First-principles data

KSnSb in P63mc
functional: r2SCAN+rVV10
energy above the convex hull: 0.0 meV/atom
crystal binding energy relative to isolated atoms: 2.82 eV per atom
density: 4.31 g/cm3
formation enthalpy with spin-orbit coupling: -0.429 eV per atom

MgCeNa2S4 in P2/m
functional: r2SCAN meta-GGA
energy above the convex hull: 25 meV/atom
crystal binding energy relative to isolated atoms: 4.20 eV per atom
density: 3.22 g/cm3

PH2F3 in Cmc21
functional: r2SCAN+rVV10
energy above the convex hull: 62 meV/atom
crystal binding energy relative to isolated atoms: 3.54 eV per atom
density: 2.30 g/cm3

C14H10Co2O10 in P-1
functional: r2SCAN+rVV10
energy above the convex hull: 298 meV/atom
crystal binding energy relative to isolated atoms: 5.19 eV per atom
density: 1.81 g/cm3